Simulation summary

Crystal  Symmetry  Theory  Result
cubic barium titanium oxide  -  LDA  unit cell volume 61.41 Å³; number of atoms in the cell 5
tetragonal Al2BiLa3O9  P4/mmm  MACE-MPA-0 (machine-learned potential)  unit cell volume (Z = 1) 196.7 Å³
rhombohedral CaSrO2  R-3m  HSE  unit cell volume (hexagonal axes) 185.0 Å³; number of formula units Z 3; volume per atom 15.42 Å³
monoclinic Sn2TiS2Se4  C2/m  rev-vdW-DF2  unit cell volume (Z = 2) 430.1 Å³
HfTaTi2Ge4Si4  C222  PET-MAD-S 1.6 (machine-learned potential)  unit cell volume (24 atoms) 371.3 Å³; volume per atom 15.47 Å³
orthorhombic CoZnBa2O4  Pmma  r2SCAN+U  unit cell volume 247.7 Å³; number of formula units Z 2
Nb2SeI6  C2/c  r2SCAN+rVV10  unit cell volume 1312 Å³; number of formula units Z 4
NaCl-type strontia  -  LDA  unit cell volume (Z = 4) 130.8 Å³